Computed values

Fe2CoPd [R-3m] by DFT (r2SCAN) => net moment 2.0 μB/atom
NbBeSi [Pnma] by DFT (r2SCAN) => net moment 0.0 μB/atom